First-principles data

crystal, space group, system, theory, remark, result
trigonal MgCdSe2, P3m1, -, r2SCAN+rVV10, -, highest phonon frequency 317 cm-1; highest longitudinal phonon frequency at gamma 317 cm-1; mean phonon frequency 157 cm-1; Debye temperature of the mean phonon frequency 301 K; widest phonon gap 66 cm-1; zero point energy 29.2 meV/atom
tetragonal AgZn2GaS4, I-42m, conduction electrons, r2SCAN+SOC, -, Seebeck coefficient at 300 K (doping 1e+18 per cm³) -283 μV/K; Seebeck coefficient at 300 K (doping 1e+19 per cm³) -114 μV/K; Seebeck coefficient at 300 K (doping 1e+20 per cm³) -30 μV/K
tetragonal GaNbVO6, P4_2nm, -, r2SCAN+U, -, volume 10.5 Å³ per atom
orthorhombic CaRh2B2, Fddd, -, r2SCAN+SOC, "The undoped crystal's own electrons and holes change the coefficient by 10 μV/K or more up to 10²¹ per cm³ at 300 K, up to 10²¹ at 600 K and up to 10²¹ at 900 K, and the second set's often at heavier doping and lower temperature too. Those values hang on the overlap, and on giving electrons and holes the same relaxation time. r2SCAN can close a real gap. HSE06 gives these bands no gap", undoped conductivity over relaxation time (300 K) 110 ×10¹⁸ per Ω m s; undoped conductivity over relaxation time (600 K) 110 ×10¹⁸ per Ω m s; undoped conductivity over relaxation time (900 K) 120 ×10¹⁸ per Ω m s
cubic BaPbW2O6, Fm-3m, -, MS0, -, formation energy -1.94 eV per atom
Rb2CrCl2F4, I4/mmm, -, r2SCAN+U, -, mean Bader charge (Rb) 0.91 e; mean Bader charge (Cr) 2.16 e; mean Bader charge (Cl) -0.63 e; mean Bader charge (F) -0.68 e
RbNa2NbO4, I-42m, -, HSE06 hybrid DFT, -, calculated least direct gap 5.87 eV; calculated band gap with spin-orbit coupling 5.74 eV
rhombohedral Ir3AuBi8, R-3, -, r2SCAN+rVV10, -, resistivity times mean free path along worst axis 25.3 ×10⁻¹⁶ Ω m²
2H-BaNiO3, P63/mmc, +2% biaxial strain in the (0001) plane, M06-SX, -, calculated smallest direct gap 3.792 eV
orthorhombic Dy6CoTe2, Amm2, -, r2SCAN meta-GGA, -, shear modulus 36 GPa; Young's modulus 89 GPa
SrCoHf2N4, Cmcm, -, r2SCAN meta-GGA, -, hole mass (along c) 1.8 m_e; hole mass (along b) 3.7 m_e; hole mass (along a) 4.6 m_e
monoclinic ZrO2, -, holes, r2SCAN+SOC, -, Seebeck coefficient at 900 K (doping 1e+18 per cm³) 792 μV/K; Seebeck coefficient at 900 K (doping 1e+19 per cm³) 594 μV/K; Seebeck coefficient at 900 K (doping 1e+20 per cm³) 396 μV/K; Seebeck coefficient at 900 K (doping 1e+21 per cm³) 199 μV/K